First-principles data

1. Hf3Ti3In2 [C222]: vdW-DF3-opt1 (remark: doubtful: the average over energy may be far from the value at the Fermi level itself, and can even change the other way) density of states within about 0.4 eV of the Fermi level 1.006 states/eV per atom
2. tetragonal IrMn [P4/mmm], (001) plane strained biaxially by +1.5%, remaining dimensions unchanged: LDA density of states within about 0.4 eV of the Fermi level 1.006 states/eV per atom, largest spin moment on one atom 1.763 μB, magnetocrystalline anisotropy (positive for an easy axis) 0.366 meV/atom, magnetocrystalline anisotropy per volume (positive for an easy axis) 4.647 MJ/m³, orbital moment of the most magnetic element 0.048 μB, energy relative to the unstrained cell 11.57 meV/atom
3. VS2 [R-3m]: vdW-DF2 density of states within about 0.4 eV of the Fermi level 0.790 states/eV per atom, spin polarisation near the Fermi level 50.32 %, largest spin moment on one atom 0.978 μB
4. Ti2NiF9 [P-3m1]: WC density of states within about 0.4 eV of the Fermi level 0.687 states/eV per atom, spin polarisation near the Fermi level 3.74 %, largest spin moment on one atom 1.494 μB
5. monoclinic CoO6RuSr2 [C2/m], V_Co[0], 40 atoms per supercell: r2SCAN+rVV10 density of states within about 0.4 eV of the Fermi level 0.407 states/eV per atom, spin polarisation near the Fermi level 37.97 %, net spin moment of the cell 20.16 μB, largest spin moment on one atom 2.990 μB
6. tetragonal BiIn2Sb [P4mm]: PBEsol density of states within about 0.4 eV of the Fermi level 0.336 states/eV per atom, energy of mixing from InBi and InSb in the P4/nmm structure 1.556 meV/atom
7. orthorhombic GeWZr [Pnma], He_i[0], 24 atoms per supercell: HSE06 density of states within about 0.4 eV of the Fermi level 0.331 states/eV per atom
8. hexagonal CSb2Ti6 [P-62m], B_C, 1-in-6 replacement: LDA density of states within about 0.4 eV of the Fermi level 0.906 states/eV per atom
9. hexagonal AlB4Sc [P6/mmm], 2/2 superlattice: r2SCAN+D3(BJ) density of states within about 0.4 eV of the Fermi level 0.174 states/eV per atom
10. monoclinic Pt2Si4TiZr [C2/m], 2/2 superlattice: vdW-DF2 density of states within about 0.4 eV of the Fermi level 0.318 states/eV per atom
11. trigonal Al9Cu2Ni2Pt2 [P-3m1], V_Al[0] (next to 6 Al, 4 Cu and 1 Pt), 45 atoms per supercell: r2SCAN+rVV10 density of states within about 0.4 eV of the Fermi level 0.225 states/eV per atom
12. tetragonal Ca2La4Pd3Pt3 [I4/mmm]: HSE06 density of states within about 0.4 eV of the Fermi level 0.462 states/eV per atom
13. orthorhombic Al4Pd3Pt9 [Amm2]: rSCAN density of states within about 0.4 eV of the Fermi level 0.548 states/eV per atom
14. monoclinic AsSe5Y6 [C2/m], Cl_Se (site 2 of 3), 1-in-15 replacement: r2SCAN+rVV10+SOC density of states within about 0.4 eV of the Fermi level 0.457 states/eV per atom
15. U4Re7Si6 [Im-3m]: r2SCAN+SOC density of states within about 0.4 eV of the Fermi level 0.805 states/eV per atom
16. tetragonal NPtSr2Zn [P4/mmm]: r2SCAN density of states within about 0.4 eV of the Fermi level 0.598 states/eV per atom, highest zone-centre vibration of the computed cell 883.1 cm⁻¹